At the r2SCANh level, In4PAsSb2 (Aem2) (remark: doubtful: it includes the strain energy of another functional's geometry) shows a ΔE relative to the I-42m configuration of -15.66 meV/atom.
At the LDA level, Cu2CdSnTe4 (I-4) (remark: doubtful: it includes the strain energy of another functional's geometry) shows a ΔE relative to the I-42m configuration of 2.009 meV/atom.
At the r2SCANh level, orthorhombic MgGa2SnN4 (Amm2, No. 38) (remark: doubtful: it includes the strain energy of another functional's geometry) shows a ΔE relative to the I-42m configuration of 66.54 meV/atom.